| Crystal | Symmetry | System | Method | Result | measured |
|---|---|---|---|---|---|
| Ca1 Se1 Te3 Zn3 | #160 | -0.8% biaxial strain in the (0001) plane | PBEsol | minimum optical phonon frequency ω_min at the Γ point (imaginary modes negative) 16.63 cm⁻¹; ε∞ (isotropic average) 7.499; long-wavelength index of refraction (isotropic average) 2.738 | - |
| Ga1 Li1 O3 Zn1 | #4 | - | HSE06 | calculated minimum direct band gap 4.11 eV; volumetric mass density 4.68 g/cm3; energy relative to competing phases 17 meV/atom | - |
| α-copper(II) molybdate | #2 | - | r2SCAN | shear modulus 22.0 GPa; Young's modulus E 58.4 GPa; negative ratio of transverse to axial strain 0.32; volumetric mass density 4.29 g/cm3; bulk modulus of elasticity 48.3 GPa; universal anisotropic index 1.6 | CuMoO4 (α, P-1): bulk modulus = 62 GPa (powder, third-order Birch-Murnaghan fit, B0' = 5.1, high-pressure XRD) |
| Sb2TeS2 | R3m | - | HSE06 + spin-orbit coupling | Seebeck coefficient at zero doping and T = 900 K 59 uV/K | - |
| GeSeS | P21/c | at 600 K | r2SCAN+rVV10 | median heat-carrier MFP 13 nm; median phonon group velocity (heat-carrying modes) 1.6 km/s; median phonon lifetime (heat-carrying modes) 7.4 ps | - |
| Li3CuFe2O6 | C2/m | - | r2SCAN+U | EFG tensor eigenvalue Vzz for Cu -1.77 ×10²¹ V/m²; (Vxx − Vyy)/Vzz at the Cu site 0.26; size of the Cu NMR quadrupolar coupling CQ 9.42 MHz; highest nuclear quadrupole resonance frequency of copper 4.77 MHz; EFG tensor eigenvalue Vzz for Fe 1.37 ×10²¹ V/m²; (Vxx − Vyy)/Vzz at the Fe site 0.11 | - |
| Ni3Zn | Pm-3m | on the lattice of Ni3Al | LDA (VWN) | density of states N(E) averaged over approximately EF ± 0.2 eV 1.202 states/eV per atom; average vF 2.229 10⁵ m/s; spin polarisation near the Fermi level -29.27 %; largest local spin magnetic moment μ_spin 0.380 μB | - |
| film of orthorhombic Si2CN4(100) on TiSi2-type RuAl2(111) | - | - | r2SCAN+rVV10 | ideal work of separation 1.86 J m⁻²; shortest film–substrate distance 1.82 Å; interfacial dipole energy 0.431 eV | - |